Calculated properties

Formula, Space group, Case, Theory, Remark, Result
Cs₃Tl₂GaO₆, No. 12, -, DFT (PBEsol), -, calculated VBM–CBM gap 1.20 eV
C₁₀H₆I₂, No. 9, -, r2SCAN+rVV10, -, avg. Bader charge (C) -0.07 e; avg. Bader charge (H) 0.07 e; avg. Bader charge (I) 0.14 e
Mn3Al9Si, P63/mmc, "(10-11) surface, ending in Al over 2 Mn", DFT (r2SCAN), -, electron work function 4.33 eV
Ca₂ZrO₄, No. 55, Zrᵢ, hybrid DFT (HSE06), further charges may be stable, charge-state transition level (+1/0) referenced to the VBM 4.99 eV; charge-state transition level (+1/0) under the CBM 0.47 eV
KTlAs₂O₇, No. 1, -, DFT (r2SCAN), -, average QTAIM atomic volume of K 20.8 Å³; average QTAIM atomic volume of Tl 15.3 Å³; average QTAIM atomic volume of As 8.0 Å³; average QTAIM atomic volume of O 16.6 Å³
C11H12OS2, P-1, -, r2SCAN+rVV10 shifted to the HSE06 gap, -, n(589 nm) at 47° from the a axis 1.59; 589 nm refractive index along an indicatrix axis inclined at 40° to b 2.10; n(589 nm) at 43° from the a axis 2.64
Ti2MoFe5B2, P4/mbm, -, DFT (r2SCAN), -, avg. Bader charge (Ti) 1.49 e; avg. Bader charge (Mo) 0.31 e; avg. Bader charge (Fe) -0.38 e; avg. Bader charge (B) -0.70 e
Sr₃TcN₃, No. 148, -, DFT (r2SCAN), -, imaginary part of the interband dielectric function at 3 eV 5.7; imaginary part of the interband dielectric function at 5 eV 4.4
Sr₂PdSn₂, No. 12, -, DFT (r2SCAN), -, minimum palladium–tin bond distance d_min 2.74 Å; minimum strontium–tin bond distance d_min 3.38 Å
Nb₂BiS₆, No. 12, -, MACE-MPA-0 (machine-learned potential), doubtful: it relaxed to a cell whose proportions differ from the given one's by over 8%, lowest ω_opt(Γ) (< 0 if imaginary) -36.98 cm-1
Cs₂SrClI₃, No. 71, -, DFT (r2SCAN), -, compression modulus 13 GPa
Ca₈GaSn₂, No. 12, -, DFT (r2SCAN), -, Sn 5p orbital occupancy per atom 4.4; occupied Sn 5p band centre relative to E_F -2.06 eV
BiZrS₂, No. 166, -, DFT (r2SCAN), -, product of resistivity and electron mean free path along the least favourable axis 19.1 ×10⁻¹⁶ Ω m²
CdSn2Sb2, I41/amd, -, r2SCAN+rVV10, -, E_form -0.02 eV atom⁻¹
Y₁₅ScAu₁₆, No. 225, (331) slab, DFT (r2SCAN), -, surface energy σ 1.16 J/m²
BaMgPt₂Ga₂, No. 164, -, DFT (r2SCAN), -, imaginary part of the interband dielectric function at 0.5 eV 42; imaginary part of the interband dielectric function at 0.75 eV 20; imaginary part of the interband dielectric function at 1 eV 20; imaginary part of the interband dielectric function at 1.25 eV 15; imaginary part of the interband dielectric function at 1.5 eV 15; imaginary part of the interband dielectric function at 2 eV 11
LiTl₃S₂, No. 12, -, r2SCAN + SOC, -, r2SCAN-calculated gap including spin-orbit effects 1.19 eV
HfZr₃O₈, No. 121, "Al_Zr, Wyck. 2b, frac. coords. 0 0 0.5", r2SCAN with HSE06 band edges, -, charge-state transition level (+3/+2) referenced to the VBM 0.93 eV; charge-state transition level (+3/+2) under the CBM 4.90 eV; charge-state transition level (+2/+1) referenced to the VBM 1.11 eV; charge-state transition level (+2/+1) under the CBM 4.71 eV; charge-state transition level (+1/-1) referenced to the VBM 1.39 eV; charge-state transition level (+1/-1) under the CBM 4.44 eV
SrYb₂SbBr₃, No. 123, -, r2SCAN+rVV10 shifted to the HSE06 gap, -, calculated optical absorption onset relative to E_g 0.00 eV; photon energy at which the direct absorption coefficient reaches 10 μm⁻¹ 1.77 eV; optical absorption coefficient for vertical transitions at a wavelength of 589 nm 26 per μm; theoretical maximum power conversion efficiency of a 0.5 μm thick solar cell from direct absorption 28.7 %
RbMoO₃(IO₃), No. 33, "N_O, on the 4a site, fractional coordinates 0.06, 0.52, 0.97", r2SCAN with HSE06 band edges, further charges may be stable, "zero-phonon line for electron capture in charge state 0 2.23 eV; relaxation energy E_rel (electron capture, initial charge 0) 1.26 eV; average phonon energy for electron capture in charge state 0 53 meV; lower bound on the Huang–Rhys factor S for electron capture in charge state 0 23.6; classical CC-diagram barrier to nonradiative electron trapping by a defect of charge 0 0.19 eV; emission peak energy for radiative electron capture in charge state 0 0.97 eV"
NaTl2AlF6, Fm-3m, -, hybrid DFT (HSE06), -, calculated largest energy gap near the Fermi level 5.680 eV; calculated energy of the lowest unoccupied state relative to the highest occupied state 5.680 eV
LaZn₂, No. 74, -, DFT (r2SCAN), -, "square root of the a-axis mean-square displacement of La at 298 K 0.105 Å; rms vibrational amplitude of La in the b direction at 298 K 0.110 Å; root mean square atomic displacement (La, ∥ c, 298 K) 0.117 Å; square root of the a-axis mean-square displacement of Zn at 298 K 0.107 Å; rms vibrational amplitude of Zn in the b direction at 298 K 0.120 Å; root mean square atomic displacement (Zn, ∥ c, 298 K) 0.109 Å"
AuSc₃O₆, No. 2, -, DFT (r2SCAN), -, atomic volume 11.5 Å^3/atom
C₁₅H₁₄BrNO₂, No. 2, -, hybrid DFT (HSE06), -, calculated VBM–CBM gap 4.10 eV